Calculated properties

| crystal | symmetry | theory | remark | result |
|---|---|---|---|---|
| ZrWGe | P4/nmm | MACE-MPA-0 (machine-learned potential) | - | volume of the conventional unit cell (6 atoms) 107.1 Å³ |
| tetragonal GaBN2 | P-4m2, no. 115 | HSE | - | volume of the conventional unit cell (Z = 1) 33.35 Å³ |
| ZrRhAl2 | P4/mmm | LDA | - | volume of the conventional unit cell (Z = 1) 63.04 Å³; volume per atom 15.76 Å³ |
| trigonal SnSSe | P-3m1, no. 164 | LDA | - | volume of the conventional unit cell 137.8 Å³; number of atoms in the cell 6 |
| tetragonal sodium lanthanum titanate | I-42m, no. 121 | GGA-PBE | - | volume of the conventional unit cell (Z = 2) 235.3 Å³ |
| NaLiNiF4 | P4122 | PBE+U | - | volume of the conventional unit cell (Z = 4) 343.6 Å³; volume per atom 12.27 Å³ |
| hexagonal barium zirconium selenide | - | GGA-PBE | - | volume of the conventional unit cell (Z = 2) 289.7 Å³ |
| monoclinic Sc2InAlGaN5 | C2/m, no. 12 | GGA-PBEsol | - | volume of the conventional unit cell 421.5 Å³; number of formula units Z 4 |
| triclinic Ag2AlBTeSe3 | P1, no. 1 | PET-OMAD-S (machine-learned potential) | - | volume of the conventional unit cell (Z = 1) 179.0 Å³ |
| magnesite (MgCO3) | R-3c | PET-MAD-S 1.6 (machine-learned potential) | - | volume of the conventional unit cell (hexagonal axes, Z = 6) 278.4 Å³ |
| cubic CsKTeCl6 | F-43m, no. 216 | PET-MAD-S 1.6 (machine-learned potential) | - | volume of the conventional unit cell (Z = 4) 1113 Å³ |
| hexagonal NaIr3B | P6/mmm, no. 191 | r²SCAN | - | volume of the conventional unit cell (Z = 2) 141.1 Å³ |
| monoclinic BaCuSn | C2/m, no. 12 | PET-MAD-S 1.6 (machine-learned potential) | - | volume of the conventional unit cell 357.9 Å³; number of atoms in the cell 12; volume per atom 29.82 Å³ |
| monoclinic Ba3In2Sb4 | C2/m, no. 12 | GGA-PBE | - | volume of the conventional unit cell (Z = 2) 679.0 Å³; volume per atom 37.72 Å³ |
| zircon-type LuPO4 | I41/amd | HSE | - | volume of the conventional unit cell 277.4 Å³; number of formula units Z 4 |
| orthorhombic La2HfSe5 | Pbam, no. 55 | r²SCAN | - | volume of the conventional unit cell 415.8 Å³; number of atoms in the cell 16 |
| TiMoCo | Ima2 | r²SCAN | - | volume of the conventional unit cell 167.7 Å³; number of atoms in the cell 12; volume per atom 13.98 Å³ |
| tetragonal Hf4Ag3 | I4/mmm, no. 139 | r²SCAN | - | volume of the conventional unit cell (14 atoms) 278.2 Å³ |
| monoclinic Hg3Te2I2 | C2, no. 5 | r²SCAN | - | volume of the conventional unit cell 1053 Å³; number of atoms in the cell 28 |
| trigonal HgCd3S2Te2 | P3m1, no. 156 | r²SCAN | - | volume of the conventional unit cell 241.6 Å³; number of formula units Z 1; volume per atom 30.20 Å³ |
| rhombohedral Sn2SeTe | R-3m, no. 166 | GGA-PBE | - | volume of the conventional unit cell (hexagonal axes) 368.3 Å³; number of formula units Z 3 |
| AuIn2 | P-3m1 | GGA-PBE | - | volume of the conventional unit cell 165.7 Å³; number of formula units Z 2 |
| rhombohedral ZnGeSiO5 | R3m, no. 160 | r²SCAN | - | volume of the conventional unit cell (hexagonal axes, Z = 3) 306.0 Å³ |
| monoclinic Ca2Zn3In | Cm, no. 8 | MACE-MPA-0 (machine-learned potential) | - | volume of the conventional unit cell (12 atoms) 274.2 Å³ |
| rhombohedral RbRhSe2 | R3m, no. 160 | SCAN | - | volume of the conventional unit cell (hexagonal axes, 12 atoms) 287.8 Å³ |
| tetragonal CsRbCa2Bi2 | P4mm, no. 99 | r²SCAN | - | volume of the conventional unit cell 267.1 Å³; number of formula units Z 1; volume per atom 44.51 Å³ |
| monoclinic InGa2BN4 | Pm, no. 6 | GGA-PBEsol | - | volume of the conventional unit cell 86.46 Å³; number of atoms in the cell 8; volume per atom 10.81 Å³ |
| B1 zirconium monocarbide | - | GGA-PBEsol | doubtful | volume of the conventional unit cell (8 atoms) 101.4 Å³; volume per atom 12.68 Å³ |
| rhombohedral AgCuF6 | R-3, no. 148 | SevenNet-0 (machine-learned potential) | - | volume of the conventional unit cell (hexagonal axes) 354.3 Å³; number of atoms in the cell 24 |
| orthorhombic lead hafnium oxide | Pbam, no. 55 | r2SCAN0 | - | volume of the conventional unit cell (Z = 8) 558.4 Å³ |
| rhombohedral Ba2Pd3Tl | R-3m, no. 166 | r²SCAN | - | volume of the conventional unit cell (hexagonal axes, Z = 3) 430.6 Å³ |
| monoclinic Ni5O4(SO4)2 | C2/m, no. 12 | r2SCAN+U | - | volume of the conventional unit cell 407.4 Å³; number of formula units Z 2 |